Calculated properties

## HgMnI2 in R-3m
r²SCAN+U+rVV10 results
ΔE<sub>hull</sub>: 82 meV/atom
ρ: 6.08 g/cm³
ΔH<sub>f</sub> (incl. SOC): -0.518 eV/atom

## rhombohedral indium gallium yttrium nitride (InGaY<sub>2</sub>N<sub>4</sub>) in R3m, no. 160
PBEsol results
θ<sub>D</sub>^el: 335.6 K

## Na3Li3As2 in P-3m1
r2SCAN results
lattice contribution to the thermal conductivity along a at 300 K (Boltzmann transport, r2SCAN functional): 1.99 W/m-K
BTE-calculated b-direction phonon thermal conductivity κ<sub>ph</sub> at 300 K in r2SCAN: 1.99 W/m-K
κ<sub>L</sub> along c at 300 K (r2SCAN-BTE): 1.37 W/m-K
Λ at κ<sub>cum</sub>/κ<sub>L</sub> = 0.5 (r2SCAN phonon BTE, 300 K): 10.6 nm
average lattice thermal conductivity κ<sub>L</sub> at 300 K without isotope scattering (Boltzmann transport equation, r2SCAN): 1.80 W/m-K
proportion of heat-carrying phonon scattering due to four-phonon interactions in an r2SCAN BTE calculation at 300 K: 12.0 %

## rhombohedral lithium barium tantalum oxide (LiBa<sub>3</sub>TaO<sub>6</sub>) in R-3c, no. 167
r2SCAN results
elastic modulus c<sub>11</sub>: 170 GPa
elastic modulus c<sub>12</sub>: 86.4 GPa
elastic modulus c<sub>13</sub>: 46.4 GPa
elastic modulus c<sub>33</sub>: 147 GPa
elastic modulus c<sub>44</sub>: 18.7 GPa
elastic modulus c<sub>14</sub>: -8.9 GPa

## CuIrO4 in Cmmm, (010) surface
RPBE results
remark: relaxed again to a b axis 21% longer than its try's
DFT-RPBE OH adsorption energy: 2.08 eV
DFT-RPBE OOH adsorption energy: 4.86 eV
E<sub>ads</sub>(OH) − E<sub>ads</sub>(OOH) (RPBE): -2.78 eV

## orthorhombic intermetallic Fe<sub>3</sub>IrPt<sub>4</sub> in Pmma, no. 51
r2SCAN results
magnetic moment on the iridium atom: 0.39 μ_B

## TiCrAs in P-62m, (10-10) surface, 22.7 Å film
PBEsol results
average nearest-neighbour interatomic distance: 2.454 Å
slab thickness d between the centres of the outermost atoms: 21.15 Å
minimum nearest-neighbour distance: 2.332 Å

## Cr4Mn5 in I4/mmm
r2SCAN results
N(E<sub>F</sub>): 0.68 per eV per atom

## triclinic lanthanum magnesium rhenium oxide (La<sub>5</sub>MgRe<sub>3</sub>O<sub>16</sub>) in P-1, no. 2, (112) facet, outermost layer 2 O, subsurface O, from the bulk band edges
r2SCAN results
surface electron affinity χ: 3.63 eV

## Ca2Pd3Ga4 in Cmce
r2SCAN results
ΔE<sub>f</sub>: -0.69 eV/atom

## Heusler ScCo<sub>2</sub>Sn
MS2 results
remark: doubtful: it includes the strain energy of another functional's geometry
ΔE<sub>f</sub>: -0.52 eV/atom

## γ-cupric molybdate(01-1) surface, outermost layer 3 O, subsurface 3 Mo, from the bulk band edges
HSE06 results
VBM depth below vacuum: 8.75 eV

## triclinic potassium manganese bromide (K<sub>2</sub>Mn<sub>2</sub>Br<sub>7</sub>) in P-1, no. 2
r²SCAN+U+rVV10 results
ΔE<sub>hull</sub>: 92 meV/atom
ρ: 3.46 g/cm³

## chalcopyrite silver selenogallate in I-42d, no. 122, missing Ga atom, at the allowed chemical potentials that minimize its formation energy
r²SCAN+rVV10 with HSE06 band edges results
remark: further charges may be stable
E<sub>form</sub> at the VBM (q = +3): 2.42 eV
E<sub>form</sub> at the VBM (q = +2): 2.16 eV
E<sub>form</sub> at the VBM (q = +1): 2.25 eV
E<sub>form</sub> at the VBM (q = -2): 3.12 eV
E<sub>form</sub> at the VBM (q = -3): 4.31 eV

## hexagonal yttrium rhodium silicide (Y<sub>2</sub>RhSi<sub>3</sub>) in P6<sub>3</sub>/mmc, no. 194, (0001) facet, outermost layer Rh, subsurface 6 Si and, on the other side, outermost layer 4 Y, subsurface Rh
r2SCAN results
average surface energy of the two slab faces: 1.88 J/m²
isotropic part of the mean tensile surface stress: 1.2 N/m

## Y4GeO8 in Pnma, O vacancy, site 4c at 0.12 0.25 0.78
r²SCAN with HSE06 band edges results
remark: further charges may be stable
E<sub>ZPL</sub> (hole capture, initial charge +1): 3.18 eV
reorganization energy for hole capture by the q = +1 defect: 1.16 eV
mean phonon energy E<sub>ph</sub> for capture of a hole by the +1 charge state: 50 meV
lower-bound Huang-Rhys factor for capture of a hole by the defect with charge +1: 23.0
classical barrier for nonradiative hole capture in charge state +1: 0.88 eV
luminescence peak if a centre of charge +1 captures a hole radiatively: 2.02 eV

## rhombohedral intermetallic Sc<sub>4</sub>CoIr<sub>2</sub> in R-3m, no. 166
r2SCAN results
nearest-neighbour bond length d(Sc–Ir): 2.73 Å
nearest-neighbour bond length d(Sc–Co): 2.76 Å

## tetragonal intermetallic YPd<sub>5</sub>Ag<sub>2</sub> in I4/mmm, no. 139
r2SCAN results
remark: metallic, and in good metals electrons carry most of the heat
B/G: 2.96
speed of longitudinal sound waves: 4.35 km s⁻¹
transverse acoustic velocity: 2.10 km s⁻¹
v<sub>m</sub>: 2.36 km s⁻¹
Debye temperature θ<sub>D</sub>: 275 K
minimum lattice thermal conductivity: 0.73 W/m-K

## orthorhombic zirconium gallium oxide (Zr<sub>3</sub>GaO) in Cmcm, no. 63
r2SCAN results
minimum eigenvalue of the electron-phonon resistivity tensor ρ<sub>e</sub>-ph at 300 K: 21.83 μΩ cm

## monoclinic cesium beryllium plutonium fluoride (CsBe<sub>2</sub>PuF<sub>8</sub>) in C2, no. 5
r²SCAN+U results
Pu spin moment magnitude (with SOC): 4.27 μ_B
total m<sub>s</sub> (with SOC): 4.86 μB per formula unit

## tetragonal lithium yttrium cobalt fluoride (LiYCoF<sub>6</sub>) in P4<sub>2</sub>nm, no. 102
HSE06 results
size of the largest magnetic moment inside any cobalt atomic sphere: 2.66 μ_B

## SrRu2Se6 in P-31m
MACE-MPA-0 (machine-learned potential) results
lowest zone-centre optic mode frequency (negative when imaginary): -33.17 cm^-1

## hexagonal Ti<sub>3</sub>AlC<sub>2</sub> (0001)/tetragonal AgTcO<sub>4</sub> (101)
r²SCAN+rVV10 results
remark: this method failed a lab check: work of separation
separation work: 5.74 J/m²

## Na3AcNp2Te6 in C2/m
r²SCAN+rVV10 results
calculated energy gap: 0.85 eV